First-principles data

Q: What does r2SCAN meta-GGA give for SrIn(PO4)2 in C2/m?
A: The saturation magnetic polarisation Js is 0.070 T and the P(EF) is -100 %.

Q: What does r2SCAN+rVV10 give for YScC in P21/m?
A: The saturation magnetic polarisation Js is 0.056 T and the P(EF) is -6 %.

Experimentally, MnCo2Ge (Fm-3m) has a saturation magnetisation of 1.307 T (bulk).
Q: What does r2SCAN meta-GGA give for Heusler MnCo2Ge?
A: The saturation magnetic polarisation Js is 1.27 T and the P(EF) is 80 %.

Task: estimate the r2SCAN meta-GGA result for Mo12Zn11CuO48 in P1.
Answer: saturation magnetic polarisation Js 0.011 T

Q: What does r2SCAN+U give for LiNi(SO4)2 in P1?
A: The saturation magnetic polarisation Js is 0.027 T.

Task: estimate the r2SCAN meta-GGA result for Be2Rb3F8 in R-3m.
Answer: saturation magnetic polarisation Js 0.057 T and P(EF) -100 %

Q: What does r2SCAN meta-GGA give for ZnMnMg14 in Amm2?
A: The saturation magnetic polarisation Js is 0.14 T and the P(EF) is -14 %.

Task: estimate the r2SCAN+U result for Ba4Y2Cu5PdO14 in Pmmm.
Answer: saturation magnetic polarisation Js 0.034 T and P(EF) -40 %